DFT results

* orthorhombic ZnNi2ScY (space group #44): r²SCAN 4d-projected electron count per Y site in the occupied bands 2.5, mean energy of the filled yttrium 4d states measured from the Fermi level -2.32 eV, 3d-projected electron count per Sc site in the occupied bands 1.9, mean energy of the filled scandium 3d states measured from the Fermi level -1.88 eV, 3d-projected electron count per Ni site in the occupied bands 8.9, mean energy of the filled nickel 3d states measured from the Fermi level -2.08 eV